{"formula": "4H-SnS2", "case": "Ga-for-Sn substitution", "xc": "the study of a defect (r2SCAN+rVV10, against HSE06's band edges, with one trapped carrier's self-interaction removed)", "defect's formation energy in mid-gap, under the growth that favours it [eV]": 1.10}
{"formula": "hexagonal AmI3", "xc": "r2SCAN+rVV10", "computed band gap with spin-orbit coupling [eV]": 0.00}
{"formula": "beta-KBH4", "case": "Dy-for-K substitution", "xc": "HSE", "remark": "4f levels left out", "transition level above valence band (+2/+1) [eV]": 4.81, "transition level below conduction band (+2/+1) [eV]": 2.60, "transition level above valence band (+1/0) [eV]": 6.07, "transition level below conduction band (+1/0) [eV]": 1.33, "transition level above valence band (0/-1) [eV]": 7.31, "transition level below conduction band (0/-1) [eV]": 0.09}
{"formula": "ordered Bi2Te0.5S2.5", "sg": "No. 14", "xc": "r2SCAN+rVV10", "formation energy [eV per atom]": -0.40}
{"formula": "4H-SiC", "case": "H interstitial next to a H interstitial", "xc": "r²SCAN", "transition level above valence band (+2/0) [eV]": 0.40, "transition level above valence band (0/-2) [eV]": 2.34}
{"formula": "francium potassium iodide FrK4I5", "sg": "No. 71", "xc": "HSE", "computed least direct gap [eV]": 4.80, "computed band gap with spin-orbit coupling [eV]": 4.46, "computed least direct gap with spin-orbit coupling [eV]": 4.46}
{"formula": "cerium hafnium vanadium nitride Ce2HfVN5", "sg": "No. 36", "xc": "r²SCAN", "mean Bader charge (Ce) [e]": 1.94, "mean Bader charge (Hf) [e]": 2.31, "mean Bader charge (V) [e]": 1.85, "mean Bader charge (N) [e]": -1.61}
{"formula": "lithium magnesium rhodium hydride LiMgRhH6", "sg": "No. 216", "xc": "r²SCAN", "magnetic moment [μB per atom]": 0.00}
{"formula": "NdScSe3", "sg": "Pnma", "xc": "r2SCAN+rVV10", "density [g/cm³]": 5.81, "energy above competing phases [meV/atom]": 179}
{"formula": "wurtzite AlAs", "sg": "No. 186", "case": "As vacancy", "xc": "r2SCAN with HSE06 band edges", "remark": "further charges may be stable", "zero phonon line (hole capture at charge 0) [eV]": 1.25, "relaxation energy (hole capture at charge 0) [eV]": 0.53, "mean phonon energy (hole capture at charge 0) [meV]": 25, "lower bound on the Huang Rhys factor (hole capture at charge 0)": 21.3, "classical barrier to nonradiative capture (hole capture at charge 0) [eV]": 0.24, "emission peak if radiative (hole capture at charge 0) [eV]": 0.72}
{"formula": "intermetallic Ti5AlSn3", "sg": "No. 62", "xc": "r²SCAN", "formation energy [eV per atom]": -0.36}
{"formula": "magnesium palladium oxide Mg2PdO4", "sg": "No. 65", "xc": "SCAN+rVV10", "hole mass (harmonic mean over directions) [m_e]": 1.893}
{"formula": "CsRbCaClI3", "sg": "No. 44", "xc": "r²SCAN", "computed band gap [eV]": 4.64}
{"formula": "strontium hafnium selenide Sr6HfSe8", "sg": "No. 225", "xc": "r²SCAN", "lattice thermal conductivity in its best direction at 300 K by the Boltzmann equation in r2SCAN [W/(m K)]": 3.34}
{"formula": "Ag2GaBiGeO6", "sg": "No. 5", "xc": "MACE-MPA-0 (machine-learned potential)", "remark": "without LO-TO splitting", "highest zone-center phonon [cm⁻¹]": 607}
{"formula": "C7H3BaNO4", "sg": "No. 15", "xc": "r2SCAN+rVV10 shifted to the HSE06 gap", "refractive index at 589 nm (along b)": 1.70, "refractive index at 589 nm (at 4° from a)": 1.83, "refractive index at 589 nm (nearly perpendicular to the ab plane)": 1.93}
{"formula": "G-phase Zr6Co16Ge7", "xc": "r²SCAN", "field gradient Vzz (Zr) [×10²¹ V/m²]": 2.91, "field gradient's asymmetry (Zr)": 0.00, "quadrupole coupling size (Zr) [MHz]": 12.4, "highest NQR line (Zr) [MHz]": 3.71}
{"formula": "copper zinc aluminum selenide Cu2ZnAlSe4", "sg": "No. 121", "xc": "r²SCAN", "nearest neighbours (Al–Se) [Å]": 2.40, "nearest neighbours (Cu–Se) [Å]": 2.40, "nearest neighbours (Zn–Se) [Å]": 2.45}
{"formula": "Cd4Te2SeS", "sg": "No. 121", "case": "Cd vacancy, in the growth that favours it most", "xc": "r2SCAN+rVV10 with HSE06 band edges", "remark": "further charges may be stable", "formation energy with Fermi level in mid gap [eV]": 1.74}
{"formula": "rutile HfO2", "case": "temperature: 300, grain: 20", "xc": "r²SCAN", "lattice thermal conductivity along c at 300 K by the Boltzmann equation in r2SCAN [W/(m K)]": 34.42, "observed": "HfO2 (monoclinic, P21/c): thermal conductivity 1.67 W/(m K) (311 K)"}
{"formula": "Gd2Ti2O7 (100)/KPrO2 (10-14) interface", "xc": "r2SCAN+rVV10", "work of separation [J/m²]": 1.37, "shortest distance across [Å]": 1.99, "interface dipole [eV]": 3.50}
{"formula": "cerium actinium uranium sulfide Ce2AcUS8", "sg": "No. 47", "xc": "r²SCAN", "electron effective mass [electron masses]": 14.00}
{"formula": "protactinium hafnium selenide PaHfSe4", "sg": "No. 12", "xc": "r2SCAN+rVV10", "energy above hull [meV/atom]": 80, "cohesive energy [eV/atom]": 5.57, "density [g/cm³]": 7.08, "formation energy with spin-orbit coupling [eV/atom]": -1.512}
{"formula": "Ba5OS4", "sg": "No. 79", "xc": "r2SCAN+rVV10", "electrons per atom (filled shells, Ba 5p)": 6.0, "band centre from the valence band top (filled shells, Ba 5p) [eV]": -11.46, "electrons per atom (filled shells, O 2p)": 5.4, "band centre from the valence band top (filled shells, O 2p) [eV]": -0.66, "electrons per atom (filled shells, S 3p)": 5.5, "band centre from the valence band top (filled shells, S 3p) [eV]": -0.78}
{"formula": "ZrIrBi", "sg": "F-43m", "case": "electrons", "xc": "r2SCAN + spin-orbit coupling", "remark": "The undoped crystal's own electrons and holes change the coefficient by 10 μV/K or more up to 10¹⁸ per cm³ at 600 K and up to 10¹⁹ at 900 K, and the second set's often at heavier doping and lower temperature too. Those values hang on the gap, and on giving electrons and holes the same relaxation time. HSE06 gives these bands a gap of 0.77 eV", "Seebeck coefficient at 900 K (doping 1e+18 per cm³) [μV/K]": -168, "Seebeck coefficient at 900 K (doping 1e+19 per cm³) [μV/K]": -185, "Seebeck coefficient at 900 K (doping 1e+20 per cm³) [μV/K]": -90}
{"formula": "Magnéli phase V3O5", "sg": "No. 13", "xc": "r2SCAN+U", "elastic constant (C46) [GPa]": 3.1}
{"formula": "titanium silicide Ti5Si3", "sg": "No. 193", "xc": "r²SCAN", "formation energy [eV per atom]": -0.80, "observed": "formation enthalpy -579 kJ/mol (hexagonal)"}
{"formula": "copper manganese selenide Cu2MnSe4", "sg": "No. 74", "xc": "r²SCAN", "formation energy [eV per atom]": -0.36}
{"formula": "Sr3GeO (010)/ZrGeO4 (001) interface", "xc": "r2SCAN+rVV10", "work of separation [J/m²]": 1.36, "shortest distance across [Å]": 2.04, "interface dipole [eV]": -1.66}
{"formula": "ordered BeSe0.25Te0.75", "sg": "No. 115", "case": "As-for-Se substitution, 1 in 8", "xc": "HSE", "computed widest gap near the Fermi level [eV]": 2.527, "computed gap between filled and empty levels [eV]": 0.000}
{"formula": "cesium silver iodide CsAg2I3", "sg": "No. 71", "xc": "MS1", "formation energy [eV per atom]": -0.76}
{"formula": "intermetallic BaSrPt2Ga2", "sg": "No. 164", "xc": "r²SCAN", "colour CIELAB (L*)": 78, "colour CIELAB (a*)": -6, "colour CIELAB (b*)": 4, "colour CIELAB (C*)": 7}